Calculated properties

With HSE06+D3, we obtain for ordered CuIn0.5Al0.5Se2 (I-4, tetragonal) a volume of the unit cell (16 atoms) of 357.1 Å³.
Calculations on Cu4LiAl (C2/m, monoclinic) with DFT-PBEsol yield a unit cell volume (Z = 2) of 143.0 Å³.
With hybrid DFT (HSE06), we obtain for VPt2Al (Fm-3m, cubic) a cell volume (Z = 4) of 238.1 Å³.
Calculations on TaZnAl (P4/nmm, tetragonal) with optB86b-vdW yield a volume of the unit cell (6 atoms) of 99.13 Å³.
Calculations on TlDy15O23(O2) (P1, triclinic) with DFT (r2SCAN) yield a cell volume V (Z = 1) of 602.7 Å³.
With WC, we obtain for ordered MgSn0.5Ge2.5O4 (Pm, monoclinic) a conventional cell volume of 219.3 Å³ and a number of atoms in the cell of 16.
With DFT-PBEsol, we obtain for AlIn2GaPAs3 (Pm, monoclinic) a volume of the conventional unit cell of 395.0 Å³ and a number of formula units Z of 2.
Calculations on ZrW2B3 (Cmcm) with DFT (r2SCAN) yield a conventional cell volume (24 atoms) of 267.8 Å³.
With PET-OMat-S (machine-learned potential), we obtain for ordered PdNiGe0.5Si0.5 (P4mm, tetragonal) a unit cell volume (6 atoms) of 79.97 Å³.
Calculations on TiO2-II with DFT-PBE yield a cell volume V of 126.0 Å³ and a number of formula units Z of 4.
With r2SCAN+rVV10, we obtain for HgSn13Se26 (R-3, rhombohedral) a volume of the unit cell (hexagonal axes, 120 atoms) of 3196 Å³.
Calculations on Mg4ZnO5 (C2/m) with DFT-PBEsol yield a volume of the unit cell of 188.2 Å³ and a number of formula units Z of 2.
With DFT-PBE, we obtain for MgSn5O6 (Cm, monoclinic) a unit cell volume of 449.8 Å³, a number of formula units Z of 2 and a volume per atom of 18.74 Å³.
Calculations on ordered PtGe0.5Si0.5 (Pmc21, orthorhombic) with MACE-MPA-0 (machine-learned potential) yield a unit cell volume (8 atoms) of 127.7 Å³ and a volume per atom of 15.96 Å³.
Calculations on Nb2C (Pnma) with rVV10 yield a unit cell volume (12 atoms) of 172.7 Å³ and a volume per atom of 14.39 Å³.
With WC, we obtain for ordered LiTa0.5Nb0.5O3 (R3, rhombohedral) a unit-cell volume (hexagonal axes, 30 atoms) of 317.4 Å³ and a volume per atom of 10.58 Å³.